Na4BiIn3S8 in R-3m, temp. 300 K by r²SCAN => median free path of the heat carriers 17 nm, median phonon group velocity (heat-carrying modes) 2.3 km s⁻¹, median relaxation time of heat-carrying phonons 6.7 ps
HfZrBiP in P63mc by r²SCAN => number of electrons in occupied 6p states per Bi atom 3.6, occupied Bi 6p band center relative to the Fermi level -2.79 eV, number of electrons in occupied 3p states per P atom 3.7, occupied P 3p band center relative to the Fermi level -4.28 eV
Sb2Te(0001)/LiO(10-10) contact by r²SCAN+rVV10 with HSE06 band edges (remark: this method failed a lab check: a barrier's change between two metals on one substrate) => Schottky barrier to the conduction band 3.21 eV, Schottky barrier to the valence band 1.15 eV
NiAs-type TiSb in P63/mmc by r²SCAN => modulus of rigidity (G) 47.5 GPa, modulus of elasticity 122 GPa
V3Cr3Sn2 in R32 by r²SCAN => absolute value of the nuclear quadrupole coupling constant of chromium 5.18 MHz, frequency of the uppermost Cr NQR line 2.78 MHz, Sn-site V_zz 3.73 ×10²¹ V/m², EFG asymmetry parameter η at the Sn site 0.17
La3Pt5Al6 in Pmmn by r²SCAN => number of electrons in occupied 3p states per Al atom 2.1, occupied Al 3p band center relative to the Fermi level -3.39 eV
Li3Mg2USe6 in C2/m by r²SCAN => density-of-states mass of conduction electrons 8.5 m₀, CB effective density of states at 300 K 6.2e+20 cm⁻³, energy separation to the next conduction band of the same spin 0.00 eV, hole DOS effective mass 24 m₀, 300 K effective density of valence-band states N_V 3e+21 cm⁻³, valence-band separation E_v1 − E_v2 within the VBM spin channel 0.05 eV
NaCl-type KI by r²SCAN+rVV10 => magnetic moment per atom 0.00 μ_B/atom
V6Mn5Ge in Immm by r²SCAN => magnetic moment per atom 0.04 μ_B/atom
Sn5GeSi3C in Cm, at a pressure of 1.5 GPa by PBEsol (remark: without LO-TO splitting) => ω_max(Γ) 554 cm⁻¹
Ag5VS4F2 in Amm2 by r²SCAN + SOC (remark: The undoped crystal's own electrons and holes change the coefficient by 10 μV/K or more up to 10¹⁹ per cm³ at 600 K and up to 10²⁰ at 900 K, and the second set's often at heavier doping and lower temperature too. Those values hang on the gap, and on giving electrons and holes the same relaxation time. r2SCAN usually makes a gap too narrow. HSE06 gives these bands a gap of 1.10 eV) => intrinsic electrical conductivity in the a direction divided by the relaxation time at 300 K 0.00082 ×10¹⁸ per Ω m s, intrinsic electrical conductivity in the a direction divided by the relaxation time at 600 K 0.13 ×10¹⁸ per Ω m s, intrinsic electrical conductivity in the a direction divided by the relaxation time at 900 K 0.80 ×10¹⁸ per Ω m s, b-axis electrical conductivity per relaxation time σ/τ of the undoped material at 300 K 0.00058 ×10¹⁸ per Ω m s, b-axis electrical conductivity per relaxation time σ/τ of the undoped material at 600 K 0.12 ×10¹⁸ per Ω m s, b-axis electrical conductivity per relaxation time σ/τ of the undoped material at 900 K 0.94 ×10¹⁸ per Ω m s
Y2CuZn2 in C2/m, (010)-oriented surface, outermost layer Y2CuZn2, subsurface Y2CuZn2 by r²SCAN => surface energy γ 1.34 J/m²
BaZrN2 in P4/nmm by r²SCAN => density 5.83 g/cc, cohesive energy E_c 5.86 eV per atom
Rb2Pt(OH)6 in R-3 by r²SCAN => Rb-site V_zz -2.31 ×10²¹ V/m², EFG asymmetry parameter η at the Rb site 0.00, absolute value of the nuclear quadrupole coupling constant of rubidium 7.45 MHz, frequency of the uppermost Rb NQR line 3.72 MHz, O-site V_zz -14.3 ×10²¹ V/m², EFG asymmetry parameter η at the O site 0.66
TlNiCrCl6 in P312 by HSE06 => max. abs. magnetic moment per Cr atom (within atomic spheres) 2.77 Bohr magnetons, max. abs. magnetic moment per Ni atom (within atomic spheres) 1.68 Bohr magnetons
LiLa2CuO2Te2 in P-4m2 by r²SCAN => energy above the ground-state hull 0.0 meV per atom, cohesive energy E_c 5.25 eV per atom, density 6.31 g/cc, formation energy with SOC -2.297 eV per atom